GGA-PBEsol predicts that tetragonal Ta2Ti2Ru (space group I4/mmm, tetragonal) has a unit cell volume of 161.9 Å³ and a number of formula units Z of 2.